Computed values

crystal; symmetry; functional; result
Rh7PdZn6Te; P4mm; r²SCAN; "cell volume 432.0 Å³; number of atoms in the cell 30"
Al₂SbAs; P4̄m2; SevenNet-0 (machine-learned potential); "cell volume 106.2 Å³; number of formula units Z 1"
Ti₁₁Si₆Te₂; Cmce; r²SCAN; "cell volume 1236 Å³; number of atoms in the cell 76"
Au₄ZnIn₂Sn₃; P3m1; r²SCAN; "cell volume 226.6 Å³; number of formula units Z 1"
Zr3AlO; Cmcm; r²SCAN; "cell volume (20 atoms) 344.8 Å³; volume per atom 17.24 Å³"
Ba₂LuWO₆; P4/mmm; r²SCAN; cell volume (10 atoms) 146.7 Å³
manganese telluride; P6₃/mmc; DFT-LDA; cell volume (4 atoms) 73.85 Å³
BaBiCuS₃; Cmcm; r2SCAN+rVV10; "cell volume (24 atoms) 568.1 Å³; volume per atom 23.67 Å³"
HfSeS; F4̄3m; r2SCAN+rVV10; "cell volume (48 atoms) 1156 Å³; volume per atom 24.09 Å³"
La6GeTe3S2; C2/m; r²SCAN; "cell volume 738.2 Å³; number of formula units Z 2"
Cu₂MgSiSe₂Te₂; Fmm2; MACE-MPA-0 (machine-learned potential); "cell volume 813.0 Å³; number of formula units Z 4; volume per atom 25.41 Å³"
Na2Sb2SeS3; R-3m; HSE; "cell volume (hexagonal axes) 1126 Å³; number of formula units Z 6"
MgGa2Te4; I-42m; MACE-MPA-0 (machine-learned potential); cell volume (Z = 2) 463.8 Å³
ordered Ga₀.₅Al₀.₅P; Cm; GGA-PBEsol; cell volume (8 atoms) 162.3 Å³
Li4TiTe3O12; P2; r²SCAN; "cell volume 224.4 Å³; number of formula units Z 1; volume per atom 11.22 Å³"
Co2Rh3Pt2; Cmmm; r²SCAN; cell volume (Z = 2) 192.9 Å³
K5Co8S10; P1; r²SCAN; "cell volume (Z = 1) 483.2 Å³; volume per atom 21.01 Å³"
Ga₃As₂Sb; P3m1; PET-OMat-S (machine-learned potential); "cell volume (Z = 1) 155.2 Å³; volume per atom 25.87 Å³"
zinc disulfate; P1; HSE; "cell volume 142.8 Å³; number of atoms in the cell 10"
YMg₃N₃; P6₃/mmc; r²SCAN; "cell volume (Z = 2) 183.8 Å³; volume per atom 13.13 Å³"
HgBe₇Te₈; R3m; r2SCAN+rVV10; "cell volume (hexagonal axes, Z = 3) 1145 Å³; volume per atom 23.86 Å³"
Heusler LuNi₂Sn; Fm3̄m; GGA-PBEsol; "cell volume (Z = 4) 250.9 Å³; volume per atom 15.68 Å³"
WMo₂Se₄Te₂; Cm; rev-vdW-DF2; cell volume (18 atoms) 399.4 Å³
baddeleyite-type niobium oxynitride; -; r²SCAN; cell volume (Z = 4) 128.6 Å³